Simulation summary

magnesium telluromolybdate (MgMoTeO<sub>6</sub>) in P2<sub>1</sub>2<sub>1</sub>2, No. 18, Al<sub>Mg</sub> defect | r2SCAN+rVV10 with HSE06 band edges (remark: further charges may be stable) | zero-phonon line (ZPL) for hole capture at q = 0 3.18 eV | relaxation energy for hole capture in charge state 0 1.02 eV | avg. phonon energy (h⁺ capture at q = 0) 69 meV | lower limit of the Huang-Rhys parameter for hole capture at q = 0 14.7 | classical hole capture barrier (q = 0) 1.14 eV | luminescence peak if a centre of charge 0 captures a hole radiatively 2.15 eV
chalcopyrite silver indium sulfide, Ag<sub>In</sub> defect | HSE06 | zero-phonon line (ZPL) for hole capture at q = -2 0.98 eV | relaxation energy for hole capture in charge state -2 0.15 eV | luminescence peak if a centre of charge -2 captures a hole radiatively 0.83 eV | emission FWHM at 300 K for hole capture in charge state -2 0.21 eV
orthorhombic beryllium silicon nitride, N<sub>i</sub> defect | r2SCAN with HSE06 band edges | zero-phonon line (ZPL) for hole capture at q = -1 3.50 eV | relaxation energy for hole capture in charge state -1 1.98 eV | luminescence peak if a centre of charge -1 captures a hole radiatively 1.52 eV | emission FWHM at 300 K for hole capture in charge state -1 0.92 eV
2H-molybdenum disulfide in P6<sub>3</sub>/mmc, No. 194, N<sub>i</sub> defect | DD-RSH-CAM | zero-phonon line (ZPL) for hole capture at q = -1 0.75 eV | relaxation energy for hole capture in charge state -1 0.09 eV | avg. phonon energy (h⁺ capture at q = -1) 34 meV | lower limit of the Huang-Rhys parameter for hole capture at q = -1 2.6 | classical hole capture barrier (q = -1) 1.24 eV | luminescence peak if a centre of charge -1 captures a hole radiatively 0.66 eV
lead tetraborate (PbB<sub>4</sub>O<sub>7</sub>) in Pmn2<sub>1</sub>, No. 31, B<sub>i</sub> defect | r2SCAN with HSE06 band edges (remark: further charges may be stable) | zero-phonon line (ZPL) for hole capture at q = +2 3.58 eV | relaxation energy for hole capture in charge state +2 1.46 eV | avg. phonon energy (h⁺ capture at q = +2) 87 meV | lower limit of the Huang-Rhys parameter for hole capture at q = +2 16.7 | classical hole capture barrier (q = +2) 0.77 eV | luminescence peak if a centre of charge +2 captures a hole radiatively 2.12 eV
Lu<sub>2</sub>BaO<sub>4</sub> in Pnma, No. 62, Ce<sub>Lu</sub> defect, Wyckoff site 4c, atomic coordinates 0.07, 0.25, 0.39 | HSE06 (remark: further charges may be stable) | zero-phonon line (ZPL) for hole capture at q = 0 2.80 eV | relaxation energy for hole capture in charge state 0 1.13 eV | avg. phonon energy (h⁺ capture at q = 0) 63 meV | lower limit of the Huang-Rhys parameter for hole capture at q = 0 17.9 | classical hole capture barrier (q = 0) 0.62 eV | luminescence peak if a centre of charge 0 captures a hole radiatively 1.67 eV
cubic ceria, Mo<sub>i</sub> defect | DD-RSH-CAM | 0–0 transition energy for electron capture starting from charge state +3 2.53 eV | d<sub>FC</sub> (electron capture, initial charge state +3) 0.51 eV | mean energy of the phonons coupled to electron capture by a center of charge +3 54 meV | Huang–Rhys factor (lower bound) for electron capture in the +3 charge state 9.4 | classical activation energy for non-radiative electron capture by a centre of charge +3 1.98 eV | emission maximum assuming radiative electron capture by a center of charge +3 2.02 eV
CuY<sub>3</sub>GeS<sub>7</sub> in P6<sub>3</sub>, No. 173, V<sub>S</sub> defect, Wyckoff site 6c, atomic coordinates 0.1, 0.58, 0.26 | r2SCAN with HSE06 band edges (remark: further charges may be stable) | 0–0 transition energy for electron capture starting from charge state +2 1.77 eV | classical activation energy for non-radiative electron capture by a centre of charge +2 0.07 eV
LiNbO3-type zinc metastannate in R3c, No. 161, N<sub>O</sub> defect | r2SCAN with HSE06 band edges | zero-phonon line (ZPL) for hole capture at q = -1 2.30 eV
Ta<sub>3</sub>LaO<sub>9</sub> in Pnma, No. 62, Ta<sub>La</sub> defect | r2SCAN with HSE06 band edges (remark: further charges may be stable) | zero-phonon line (ZPL) for hole capture at q = +1 3.39 eV | relaxation energy for hole capture in charge state +1 1.02 eV | avg. phonon energy (h⁺ capture at q = +1) 61 meV | lower limit of the Huang-Rhys parameter for hole capture at q = +1 16.7 | luminescence peak if a centre of charge +1 captures a hole radiatively 2.37 eV
ferroelectric lithium tantalate in R3c, No. 161, Li<sub>Ta</sub> defect | r2SCAN with HSE06 band edges | 0–0 transition energy for electron capture starting from charge state 0 3.17 eV | classical activation energy for non-radiative electron capture by a centre of charge 0 0.00 eV
La<sub>4</sub>N<sub>2</sub>Se<sub>3</sub> in C2/c, No. 15, Se<sub>i</sub> defect | r2SCAN+rVV10 with HSE06 band edges | zero-phonon line (ZPL) for hole capture at q = +1 1.23 eV | relaxation energy for hole capture in charge state +1 1.33 eV
ordered Hf<sub>0.5</sub>Zr<sub>0.5</sub>O<sub>2</sub> in P2<sub>1</sub>, No. 4, Sb<sub>Zr</sub> defect | r2SCAN with HSE06 band edges | zero-phonon line (ZPL) for hole capture at q = -1 2.90 eV | relaxation energy for hole capture in charge state -1 1.01 eV | avg. phonon energy (h⁺ capture at q = -1) 63 meV | lower limit of the Huang-Rhys parameter for hole capture at q = -1 16.1 | classical hole capture barrier (q = -1) 0.88 eV | luminescence peak if a centre of charge -1 captures a hole radiatively 1.89 eV
Ge<sub>3</sub>Sb<sub>2</sub>O<sub>9</sub> in P6<sub>3</sub>/m, No. 176, V<sub>O</sub> defect, Wyckoff position 6h (0.26, 0.19, 0.25) | r2SCAN+rVV10 with HSE06 band edges (remark: From another starting structure this defect rearranged the whole cell, so a lower form exists, its energies are upper limits, and its levels may be wrong) | zero-phonon line (ZPL) for hole capture at q = -1 3.45 eV | relaxation energy for hole capture in charge state -1 1.07 eV | avg. phonon energy (h⁺ capture at q = -1) 59 meV | classical hole capture barrier (q = -1) 1.32 eV | luminescence peak if a centre of charge -1 captures a hole radiatively 2.38 eV | emission FWHM at 300 K for hole capture in charge state -1 0.66 eV
ordered In<sub>0.75</sub>Ga<sub>0.25</sub>P in P-43m, No. 215, Eu<sub>In</sub> defect | r2SCAN with HSE06 band edges | zero-phonon line (ZPL) for hole capture at q = -1 0.86 eV | relaxation energy for hole capture in charge state -1 0.25 eV | avg. phonon energy (h⁺ capture at q = -1) 14 meV | lower limit of the Huang-Rhys parameter for hole capture at q = -1 17.9 | classical hole capture barrier (q = -1) 0.37 eV | luminescence peak if a centre of charge -1 captures a hole radiatively 0.61 eV
Zn2Si2As3P in C2, Eu on Zn's site | r2SCAN with HSE06 band edges | 0–0 transition energy for electron capture starting from charge state +1 1.32 eV | d<sub>FC</sub> (electron capture, initial charge state +1) 0.14 eV | mean energy of the phonons coupled to electron capture by a center of charge +1 26 meV | classical activation energy for non-radiative electron capture by a centre of charge +1 2.39 eV | emission maximum assuming radiative electron capture by a center of charge +1 1.18 eV | emission FWHM at 300 K for electron capture in charge state +1 0.21 eV
SnMg<sub>2</sub>S<sub>4</sub> in Pnma, No. 62, Cr<sub>Sn</sub> defect | r2SCAN with HSE06 band edges | zero-phonon line (ZPL) for hole capture at q = -1 2.01 eV | relaxation energy for hole capture in charge state -1 0.58 eV | avg. phonon energy (h⁺ capture at q = -1) 36 meV | lower limit of the Huang-Rhys parameter for hole capture at q = -1 16.2 | classical hole capture barrier (q = -1) 0.88 eV | luminescence peak if a centre of charge -1 captures a hole radiatively 1.43 eV
Ba2HfTiO6 in P4mm, Al on Hf's site | r2SCAN with HSE06 band edges | 0–0 transition energy for electron capture starting from charge state 0 3.37 eV | d<sub>FC</sub> (electron capture, initial charge state 0) 1.16 eV | mean energy of the phonons coupled to electron capture by a center of charge 0 52 meV | Huang–Rhys factor (lower bound) for electron capture in the 0 charge state 22.2 | classical activation energy for non-radiative electron capture by a centre of charge 0 1.05 eV | emission maximum assuming radiative electron capture by a center of charge 0 2.21 eV
Ga3AlP4 in P-43m, P on Ga's site | HSE06 | zero-phonon line (ZPL) for hole capture at q = +1 1.21 eV | relaxation energy for hole capture in charge state +1 0.28 eV | avg. phonon energy (h⁺ capture at q = +1) 40 meV | lower limit of the Huang-Rhys parameter for hole capture at q = +1 6.9 | classical hole capture barrier (q = +1) 0.79 eV | luminescence peak if a centre of charge +1 captures a hole radiatively 0.93 eV
ErNaO<sub>2</sub> in C2/c, No. 15, Cr<sub>Er</sub> defect, Wyckoff position 4e at (0, 0.31, 0.25) | r2SCAN with HSE06 band edges | 0–0 transition energy for electron capture starting from charge state +1 4.06 eV | d<sub>FC</sub> (electron capture, initial charge state +1) 1.23 eV | mean energy of the phonons coupled to electron capture by a center of charge +1 64 meV | Huang–Rhys factor (lower bound) for electron capture in the +1 charge state 19.3 | classical activation energy for non-radiative electron capture by a centre of charge +1 1.62 eV | emission maximum assuming radiative electron capture by a center of charge +1 2.83 eV
bismuth orthoborate (BiBO<sub>3</sub>) in P2<sub>1</sub>/c, No. 14, V<sub>Bi</sub> defect | r2SCAN with HSE06 band edges | 0–0 transition energy for electron capture starting from charge state -2 3.10 eV | d<sub>FC</sub> (electron capture, initial charge state -2) 1.47 eV | mean energy of the phonons coupled to electron capture by a center of charge -2 77 meV | classical activation energy for non-radiative electron capture by a centre of charge -2 0.45 eV | emission maximum assuming radiative electron capture by a center of charge -2 1.63 eV | emission FWHM at 300 K for electron capture in charge state -2 0.83 eV
WZn<sub>2</sub>O<sub>4</sub> in C2/c, No. 15, Cl<sub>O</sub> defect, 8f site, fractional coordinates 0.15, 0.29, 0.68 | r2SCAN with HSE06 band edges (remark: further charges may be stable) | 0–0 transition energy for electron capture starting from charge state 0 0.97 eV | classical activation energy for non-radiative electron capture by a centre of charge 0 0.00 eV
palladium selenite (PdSeO<sub>3</sub>) in C2/m, No. 12, C<sub>O</sub> defect, 4i Wyckoff site with reduced coordinates (0.11, 0, 0.87) | r2SCAN+rVV10 with HSE06 band edges | zero-phonon line (ZPL) for hole capture at q = -1 1.30 eV | relaxation energy for hole capture in charge state -1 0.10 eV | luminescence peak if a centre of charge -1 captures a hole radiatively 1.21 eV | emission FWHM at 300 K for hole capture in charge state -1 0.17 eV
MgSO4 in Cmcm, interstitial O | r2SCAN with HSE06 band edges | zero-phonon line (ZPL) for hole capture at q = -2 4.02 eV | relaxation energy for hole capture in charge state -2 1.61 eV | luminescence peak if a centre of charge -2 captures a hole radiatively 2.41 eV | emission FWHM at 300 K for hole capture in charge state -2 0.80 eV